Simulation summary

Compound; Symmetry; Method; Result
Ta2Nb3As5; C2/m; PBEsol; "cell volume V 366.6 Å³; number of formula units Z 2"
ReLa₂O₅; I4/m; r²SCAN+rVV10; "cell volume V 477.8 Å³; number of atoms in the cell 32"
Ba2MgMo4O10(SeO3)4; P1; r²SCAN+U; cell volume V (33 atoms) 506.9 Å³
GaNbCGe; R3m; SevenNet-l3i5 (machine-learned potential); cell volume V (hexagonal axes, Z = 3) 208.1 Å³
Pt₃Zr₃Sc₂; Cmcm; r2SCAN; "cell volume V 631.0 Å³; number of formula units Z 4"
Cu3AsS4; Pmn21; PBE; cell volume V (16 atoms) 301.5 Å³
Cd₁₃K; Fm3̄c; PBEsol; "cell volume V 2577 Å³; number of atoms in the cell 112"
InHf₄C₂As; P6̄m2; LDA; "cell volume V (8 atoms) 128.0 Å³; volume per atom 16.00 Å³"
PbF₂; Fm3̄m; r²SCANh; "cell volume V 206.8 Å³; number of atoms in the cell 12"
Ag9Zn2Ga; P4/mmm; r2SCAN; "cell volume V 199.4 Å³; number of atoms in the cell 12; volume per atom 16.62 Å³"
Zn₅CdO₆; P3m1; BLYP; "cell volume V (12 atoms) 162.8 Å³; volume per atom 13.57 Å³"
NaMgSb; P4/nmm; r2SCAN; "cell volume V (Z = 2) 164.4 Å³; volume per atom 27.40 Å³"